DFT results

Formula & Space group & Functional & Result \\
\hline
C7H6FNO & P21/c & r²SCAN+rVV10 & EFG V$_{zz}$ (O) -13.1 ×10²¹ V/m²; η of the EFG at O 0.61; modulus of the oxygen nuclear quadrupole coupling e²Qq/h 8.13 MHz; highest NQR transition frequency for O 2.29 MHz; EFG V$_{zz}$ (N) -5.79 ×10²¹ V/m²; η of the EFG at N 0.37 \\
PuTcB$_4$ & Pbam, No. 55 & r2SCAN & EFG V$_{zz}$ (Tc) 1.75 ×10²¹ V/m²; η of the EFG at Tc 0.87; modulus of the technetium nuclear quadrupole coupling e²Qq/h 5.47 MHz; highest NQR transition frequency for Tc 0.853 MHz \\
Ba$_4$FeIr$_2$O$_{10}$ & Cmc2$_1$, No. 36 & r²SCAN+U & EFG V$_{zz}$ (Fe) -4.24 ×10²¹ V/m²; η of the EFG at Fe 0.01 \\
Cs$_3$Zn$_2$CoF$_9$ & R$\bar{3}$m, No. 166 & r²SCAN+U & EFG V$_{zz}$ (Zn) 0.36 ×10²¹ V/m²; η of the EFG at Zn 0.00; modulus of the zinc nuclear quadrupole coupling e²Qq/h 1.06 MHz; highest NQR transition frequency for Zn 0.317 MHz; EFG V$_{zz}$ (Co) 10.1 ×10²¹ V/m²; η of the EFG at Co 0.00 \\
Fe$_4$Pd$_{15}$Sb & P4/mmm, No. 123 & r2SCAN & EFG V$_{zz}$ (Sb) 2.92 ×10²¹ V/m²; η of the EFG at Sb 0.00; modulus of the antimony nuclear quadrupole coupling e²Qq/h 38.3 MHz; highest NQR transition frequency for Sb 11.5 MHz \\
Ca$_5$Pd$_2$Sb & I4/mcm, No. 140 & r2SCAN & EFG V$_{zz}$ (Pd) -5.85 ×10²¹ V/m²; η of the EFG at Pd 0.69; modulus of the palladium nuclear quadrupole coupling e²Qq/h 93.3 MHz; highest NQR transition frequency for Pd 26.0 MHz; EFG V$_{zz}$ (Sb) 2.76 ×10²¹ V/m²; η of the EFG at Sb 0.00 \\
C$_{10}$H$_8$CdCl$_2$I$_2$N$_2$ & P2$_1$/c, No. 14 & r²SCAN+rVV10 & EFG V$_{zz}$ (I) -21.8 ×10²¹ V/m²; η of the EFG at I 0.13; modulus of the iodine nuclear quadrupole coupling e²Qq/h 363 MHz; highest NQR transition frequency for I 108 MHz; EFG V$_{zz}$ (Cl) 35.8 ×10²¹ V/m²; η of the EFG at Cl 0.10 \\
Ti$_2$Pt$_9$Au & P4/mmm, No. 123 & r2SCAN & EFG V$_{zz}$ (Ti) -0.17 ×10²¹ V/m²; η of the EFG at Ti 0.00; modulus of the titanium nuclear quadrupole coupling e²Qq/h 1.03 MHz; highest NQR transition frequency for Ti 0.221 MHz \\
La2MoMnSi2C & Cm & r2SCAN & EFG V$_{zz}$ (Mo) -4.12 ×10²¹ V/m²; η of the EFG at Mo 0.84; modulus of the molybdenum nuclear quadrupole coupling e²Qq/h 2.19 MHz; highest NQR transition frequency for Mo 0.594 MHz; EFG V$_{zz}$ (Mn) 2.57 ×10²¹ V/m²; η of the EFG at Mn 0.92 \\
MgInSi & P2$_1$/m, No. 11 & r2SCAN & EFG V$_{zz}$ (Mg) 0.66 ×10²¹ V/m²; η of the EFG at Mg 0.90; modulus of the magnesium nuclear quadrupole coupling e²Qq/h 3.15 MHz; highest NQR transition frequency for Mg 0.848 MHz; EFG V$_{zz}$ (In) -15.0 ×10²¹ V/m²; η of the EFG at In 0.34 \\
La$_6$Mg$_5$Zn & Cmmm, No. 65 & r2SCAN & EFG V$_{zz}$ (Zn) -0.09 ×10²¹ V/m²; η of the EFG at Zn 0.86; modulus of the zinc nuclear quadrupole coupling e²Qq/h 0.269 MHz; highest NQR transition frequency for Zn 0.073 MHz \\
WNi$_3$Rh & P2$_1$/m, No. 11 & r2SCAN & EFG V$_{zz}$ (W) -4.27 ×10²¹ V/m²; η of the EFG at W 0.47; EFG V$_{zz}$ (Rh) -1.75 ×10²¹ V/m²; η of the EFG at Rh 0.69 \\
Ba2Mg3GaGe4 & P-4m2 & r2SCAN & EFG V$_{zz}$ (Ba) -1.90 ×10²¹ V/m²; η of the EFG at Ba 0.89; modulus of the barium nuclear quadrupole coupling e²Qq/h 10.8 MHz; highest NQR transition frequency for Ba 6.08 MHz; EFG V$_{zz}$ (Ga) -1.44 ×10²¹ V/m²; η of the EFG at Ga 0.00 \\
Rb2KAg3As2 & R-3m & r²SCAN+rVV10 & EFG V$_{zz}$ (Rb) 2.58 ×10²¹ V/m²; η of the EFG at Rb 0.00; modulus of the rubidium nuclear quadrupole coupling e²Qq/h 8.32 MHz; highest NQR transition frequency for Rb 4.16 MHz; EFG V$_{zz}$ (K) -0.72 ×10²¹ V/m²; η of the EFG at K 0.00 \\
PtSi & I4/mcm, No. 140 & r2SCAN & EFG V$_{zz}$ (Si) 2.48 ×10²¹ V/m²; η of the EFG at Si 0.55 \\
Ca$_4$NiAu & C2/c, No. 15 & r2SCAN & EFG V$_{zz}$ (Ni) 1.63 ×10²¹ V/m²; η of the EFG at Ni 0.12; modulus of the nickel nuclear quadrupole coupling e²Qq/h 6.37 MHz; highest NQR transition frequency for Ni 3.19 MHz \\
SrSbTe2F & P4/nmm & r²SCAN+rVV10 & EFG V$_{zz}$ (Sr) 3.75 ×10²¹ V/m²; η of the EFG at Sr 0.00; modulus of the strontium nuclear quadrupole coupling e²Qq/h 27.7 MHz; highest NQR transition frequency for Sr 4.61 MHz \\
Sc$_3$NiIr$_2$Sn$_3$ & P$\bar{6}$2m, No. 189 & r2SCAN & EFG V$_{zz}$ (Sc) 3.62 ×10²¹ V/m²; η of the EFG at Sc 0.50; modulus of the scandium nuclear quadrupole coupling e²Qq/h 19.3 MHz; highest NQR transition frequency for Sc 4.02 MHz; EFG V$_{zz}$ (Ni) 4.55 ×10²¹ V/m²; η of the EFG at Ni 0.00 \\
Y5Si2As2 & Cmce & r2SCAN & EFG V$_{zz}$ (Si) 3.25 ×10²¹ V/m²; η of the EFG at Si 0.08; EFG V$_{zz}$ (As) -2.19 ×10²¹ V/m²; η of the EFG at As 0.76; modulus of the arsenic nuclear quadrupole coupling e²Qq/h 16.5 MHz; highest NQR transition frequency for As 9.00 MHz \\
Zr3GeTe3 & I4132 & r²SCAN+rVV10 & EFG V$_{zz}$ (Zr) 1.72 ×10²¹ V/m²; η of the EFG at Zr 0.39; modulus of the zirconium nuclear quadrupole coupling e²Qq/h 7.32 MHz; highest NQR transition frequency for Zr 2.13 MHz; EFG V$_{zz}$ (Ge) 0.32 ×10²¹ V/m²; η of the EFG at Ge 0.00 \\
La$_2$Ir$_4$AsP$_3$ & P$\bar{4}$m2, No. 115 & r2SCAN & EFG V$_{zz}$ (La) 1.32 ×10²¹ V/m²; η of the EFG at La 0.00; modulus of the lanthanum nuclear quadrupole coupling e²Qq/h 6.55 MHz; highest NQR transition frequency for La 1.40 MHz; EFG V$_{zz}$ (As) -6.57 ×10²¹ V/m²; η of the EFG at As 0.00 \\
Cu$_2$MnSnTe$_2$S$_2$ & C2, No. 5 & r2SCAN & EFG V$_{zz}$ (Cu) -2.21 ×10²¹ V/m²; η of the EFG at Cu 0.52; modulus of the copper nuclear quadrupole coupling e²Qq/h 11.7 MHz; highest NQR transition frequency for Cu 6.13 MHz; EFG V$_{zz}$ (Mn) -2.98 ×10²¹ V/m²; η of the EFG at Mn 0.69 \\
Na3Pb2PaSe6 & C2/m & r²SCAN+rVV10 & EFG V$_{zz}$ (Pb) 0.98 ×10²¹ V/m²; η of the EFG at Pb 0.85; EFG V$_{zz}$ (Pa) 3.65 ×10²¹ V/m²; η of the EFG at Pa 0.89 \\
Sc$_3$Pd$_5$In & P6$_3$/mcm, No. 193 & r2SCAN & EFG V$_{zz}$ (Sc) 1.57 ×10²¹ V/m²; η of the EFG at Sc 0.60; modulus of the scandium nuclear quadrupole coupling e²Qq/h 8.37 MHz; highest NQR transition frequency for Sc 1.73 MHz; EFG V$_{zz}$ (In) -1.16 ×10²¹ V/m²; η of the EFG at In 0.00 \\